First-principles data

Amm2 BaTiO3(010) on Pnma LaRhO3(001) was studied in r2SCAN+rVV10, where its work of separation equals 3.00 J/m², its shortest distance across equals 2.04 Å and its interface dipole equals -0.162 eV.
Within r2SCAN+rVV10, MgGa₂SnN₄ (I4̄2m) is found to have a mean electron effective mass of 0.16 electron masses.
Within r2SCAN+rVV10, an orthorhombic Si₂N₂O (110)/rhombohedral IrF₃ (011̄2) stack is found to have a work of separation of 2.15 J/m², a shortest distance across of 1.79 Å and an interface dipole of -1.28 eV.
Within r2SCAN meta-GGA, AmMoN₃ (C2/c) is found to have a theoretical whole band gap of the insulating spin of 2.61 eV.
Ti4MoIr5 (P4/mmm) was studied in r2SCAN meta-GGA, where its volume equals 14.8 Å³ per atom.
ZnCd₃SSe₂Te (P1) was studied in r2SCAN meta-GGA, where its formation energy equals -0.73 eV per atom.
Within r2SCAN meta-GGA, Sr₃AlHO₄ (I4/mcm) is found to have an elastic constant (C11) of 142 GPa, an elastic constant (C12) of 56.5 GPa, an elastic constant (C13) of 61.3 GPa, an elastic constant (C33) of 209 GPa, an elastic constant (C44) of 71.7 GPa and an elastic constant (C66) of 59.8 GPa.
Ti4TaIr (C2/m) was studied in r2SCAN meta-GGA, where its elastic constant (C44) equals 73.7 GPa, its elastic constant (C55) equals 61.3 GPa, its elastic constant (C66) equals 68.6 GPa, its elastic constant (C15) equals 9.2 GPa, its elastic constant (C25) equals 3.1 GPa and its elastic constant (C35) equals -7.1 GPa.